compound & space group & functional & lowest optical phonon at the zone centre (negative if imaginary) [cm⁻¹] \\
\hline
Sc$_{2}$ZnO$_{4}$ & R3m & SOGGA11 & 81.63 \\